Simulation summary

- In3 La2 Mg1 Zn4 in P-4m2, #115: r2SCAN mean Bader atomic volume of lanthanum 25.2 Å3, mean Bader atomic volume of magnesium 8.1 Å3, mean Bader atomic volume of zinc 22.3 Å3, mean Bader atomic volume of indium 26.8 Å3
- Au1 P1 S2 in Cm, #8: r²SCAN+rVV10 mean Bader atomic volume of gold 21.8 Å3, mean Bader atomic volume of phosphorus 12.4 Å3, mean Bader atomic volume of sulfur 26.2 Å3
- TcRh6Sn in P4/mmm: r2SCAN mean Bader atomic volume of technetium 13.0 Å3, mean Bader atomic volume of rhodium 14.7 Å3, mean Bader atomic volume of tin 14.3 Å3
- Al1 Cs1 F6 Pd1 in Pnma, #62: r2SCAN mean Bader atomic volume of cesium 36.3 Å3, mean Bader atomic volume of palladium 14.8 Å3, mean Bader atomic volume of aluminum 3.0 Å3, mean Bader atomic volume of fluorine 14.1 Å3
- CrAl3 in I4/mmm: r2SCAN mean Bader atomic volume of chromium 15.4 Å3, mean Bader atomic volume of aluminum 14.4 Å3
- Mo3 Ta1 W5 in P-1, #2: r2SCAN mean Bader atomic volume of tantalum 14.4 Å3, mean Bader atomic volume of tungsten 16.8 Å3, mean Bader atomic volume of molybdenum 15.3 Å3
- Cu3 Ga3 Ti2 in Pmmm, #47: r2SCAN mean Bader atomic volume of titanium 10.4 Å3, mean Bader atomic volume of copper 14.3 Å3, mean Bader atomic volume of gallium 16.1 Å3
- Ba2 Fe3 H1 O22 P6 in P-1, #2: r²SCAN+U mean Bader atomic volume of barium 25.3 Å3, mean Bader atomic volume of iron 7.4 Å3, mean Bader atomic volume of hydrogen 1.0 Å3, mean Bader atomic volume of phosphorus 2.8 Å3, mean Bader atomic volume of oxygen 15.6 Å3
- Ag6 Ba1 Ca2 in P6/mmm, #191: r2SCAN mean Bader atomic volume of barium 25.8 Å3, mean Bader atomic volume of calcium 15.7 Å3, mean Bader atomic volume of silver 28.5 Å3
- Mg3 Pd2 Zn1 in P4/mmm, #123: r2SCAN mean Bader atomic volume of magnesium 5.8 Å3, mean Bader atomic volume of palladium 27.1 Å3, mean Bader atomic volume of zinc 25.8 Å3
- Al7 B1 N8 in Cm, #8: r2SCAN mean Bader atomic volume of aluminum 3.7 Å3, mean Bader atomic volume of boron 2.2 Å3, mean Bader atomic volume of nitrogen 16.1 Å3
- Y10RuIn3 in P63/mmc: r2SCAN mean Bader atomic volume of yttrium 22.9 Å3, mean Bader atomic volume of ruthenium 40.8 Å3, mean Bader atomic volume of indium 41.2 Å3
- Ag1 Ce1 Cl8 K2 in P-1, #2: r²SCAN+rVV10 mean Bader atomic volume of potassium 21.1 Å3, mean Bader atomic volume of silver 17.7 Å3, mean Bader atomic volume of cerium 17.5 Å3, mean Bader atomic volume of chlorine 33.2 Å3
- C1 V4 in I41/amd, #141: r2SCAN mean Bader atomic volume of vanadium 12.0 Å3, mean Bader atomic volume of carbon 10.8 Å3
- C16H16NOP in P21: r²SCAN+rVV10 mean Bader atomic volume of carbon 10.7 Å3, mean Bader atomic volume of hydrogen 6.6 Å3, mean Bader atomic volume of phosphorus 28.8 Å3, mean Bader atomic volume of oxygen 14.4 Å3, mean Bader atomic volume of nitrogen 10.9 Å3
- Ga1 La1 N1 in R-3m, #166: r2SCAN mean Bader atomic volume of lanthanum 21.3 Å3, mean Bader atomic volume of gallium 19.3 Å3, mean Bader atomic volume of nitrogen 17.2 Å3
- Fe7Sn8 in P2/m: r2SCAN mean Bader atomic volume of iron 13.7 Å3, mean Bader atomic volume of tin 22.6 Å3
- C2 Ca3 Ni7 in R-3m, #166: r2SCAN mean Bader atomic volume of calcium 12.6 Å3, mean Bader atomic volume of nickel 14.5 Å3, mean Bader atomic volume of carbon 8.7 Å3
- La4NiRh in P21/m: r2SCAN mean Bader atomic volume of lanthanum 28.4 Å3, mean Bader atomic volume of nickel 27.2 Å3, mean Bader atomic volume of rhodium 31.9 Å3
- C2 Fe1 Lu1 in Amm2, #38: r2SCAN mean Bader atomic volume of lutetium 12.7 Å3, mean Bader atomic volume of iron 12.0 Å3, mean Bader atomic volume of carbon 10.8 Å3
- rubidium tetracyanoborate in I41/a, #88: r2SCAN mean Bader atomic volume of rubidium 27.9 Å3, mean Bader atomic volume of boron 1.9 Å3, mean Bader atomic volume of carbon 11.7 Å3, mean Bader atomic volume of nitrogen 23.0 Å3
- Cu2 F8 Sn1 Tl1 in P-1, #2: r²SCAN+U mean Bader atomic volume of thallium 27.7 Å3, mean Bader atomic volume of copper 11.8 Å3, mean Bader atomic volume of tin 9.4 Å3, mean Bader atomic volume of fluorine 15.1 Å3
- PtP2O7 in P-1: r2SCAN mean Bader atomic volume of platinum 12.1 Å3, mean Bader atomic volume of phosphorus 2.8 Å3, mean Bader atomic volume of oxygen 14.5 Å3
- Ba1 Sr5 Te6 in C2/m, #12: r²SCAN+rVV10 mean Bader atomic volume of barium 28.4 Å3, mean Bader atomic volume of strontium 20.9 Å3, mean Bader atomic volume of tellurium 54.0 Å3
- C4H5AgN4O3 in P21, #4: r²SCAN+rVV10 mean Bader atomic volume of silver 21.0 Å3, mean Bader atomic volume of carbon 8.3 Å3, mean Bader atomic volume of oxygen 15.0 Å3, mean Bader atomic volume of nitrogen 11.7 Å3, mean Bader atomic volume of hydrogen 4.4 Å3
- Ba2 Fe1 O5 Sc1 in P21/m, #11: r²SCAN+U mean Bader atomic volume of barium 23.6 Å3, mean Bader atomic volume of iron 10.1 Å3, mean Bader atomic volume of scandium 8.4 Å3, mean Bader atomic volume of oxygen 14.8 Å3
- Mg30CrVO32 in P4/mmm: r²SCAN+U mean Bader atomic volume of magnesium 4.5 Å3, mean Bader atomic volume of chromium 9.2 Å3, mean Bader atomic volume of vanadium 9.4 Å3, mean Bader atomic volume of oxygen 14.0 Å3
- BaMnS2 in Pnma: r²SCAN+rVV10 mean Bader atomic volume of barium 26.1 Å3, mean Bader atomic volume of manganese 13.4 Å3, mean Bader atomic volume of sulfur 30.1 Å3
- Au13 Si2 in P-1, #2: r2SCAN mean Bader atomic volume of gold 19.3 Å3, mean Bader atomic volume of silicon 10.4 Å3
- In4 Sr1 Zn1 in Cmcm, #63: r2SCAN mean Bader atomic volume of strontium 20.7 Å3, mean Bader atomic volume of zinc 19.5 Å3, mean Bader atomic volume of indium 28.5 Å3
- Cd1 Na1 O4 V1 in Cmcm, #63: r2SCAN mean Bader atomic volume of sodium 8.6 Å3, mean Bader atomic volume of cadmium 14.5 Å3, mean Bader atomic volume of vanadium 7.6 Å3, mean Bader atomic volume of oxygen 15.7 Å3
- Ce1 Fe1 H8 Li2 in P2/m, #10: r2SCAN mean Bader atomic volume of lithium 3.2 Å3, mean Bader atomic volume of cerium 19.7 Å3, mean Bader atomic volume of iron 11.0 Å3, mean Bader atomic volume of hydrogen 8.3 Å3